First-principles data

When HfO2 (phase not stated) is measured, the band gap is 5.68 eV. At the DFT-HSE06 level, HfO2 (Pca21) shows a calculated widest band gap in the vicinity of the Fermi level of 6.084 eV and a calculated highest occupied to lowest unoccupied eigenvalue gap of 6.084 eV.

According to DFT-r2SCAN, PtRhLa2P2 (P-6m2, No. 187) has an electronic density of states N(EF) with SO coupling of 0.27 per eV per atom and a SOC-corrected cohesive energy of 5.61 eV atom⁻¹.